{"formula": "Na2PuSe6Sn3", "sg": "C2/m", "xc": "r²SCAN+rVV10", "V/N [A^3/atom]": 26.4}
{"formula": "Ag3BiTe4", "sg": "C2/m", "xc": "DFT (r2SCAN)", "V/N [A^3/atom]": 27.9}
{"formula": "La3ZnN", "sg": "Pnma", "xc": "r²SCAN+rVV10", "V/N [A^3/atom]": 25.5}
{"formula": "Ga3AsSb2", "sg": "P3m1", "case": "at 8 GPa", "xc": "DFT (r2SCAN)", "V/N [A^3/atom]": 24.1}
{"formula": "Na3Ho3HfS8", "sg": "R-3m", "xc": "DFT (r2SCAN)", "V/N [A^3/atom]": 23.3}
{"formula": "CuGaPtTi", "sg": "F-43m", "xc": "DFT (r2SCAN)", "V/N [A^3/atom]": 14.3}
{"formula": "Ag2Zn4Zr3", "sg": "P-3m1", "xc": "DFT (r2SCAN)", "V/N [A^3/atom]": 17.5}
{"formula": "In16Pt7", "sg": "Fm-3m", "case": "non-spin-polarized", "xc": "DFT (r2SCAN)", "V/N [A^3/atom]": 22.5}
{"formula": "AsSbSe4", "sg": "C2", "xc": "r²SCAN+rVV10", "V/N [A^3/atom]": 26.9}
{"formula": "C4Ca3Ni", "sg": "C2/m", "xc": "DFT (r2SCAN)", "V/N [A^3/atom]": 15.4}
{"formula": "Cl6IrRh", "sg": "C2", "xc": "r²SCAN+rVV10", "V/N [A^3/atom]": 22.0}
{"formula": "As2Li3Y", "sg": "P-3m1", "xc": "DFT-LDA", "V/N [A^3/atom]": 16.5}